{"formula": "La2Pd5Ga4", "sg": "Fmmm", "xc": "DFT (r2SCAN)", "unit cell volume (Z = 4) [Å³]": 853.6}
{"formula": "SrAl2O4", "sg": "P6322", "xc": "DFT (r2SCAN)", "unit cell volume [Å³]": 195.6, "number of formula units Z": 2}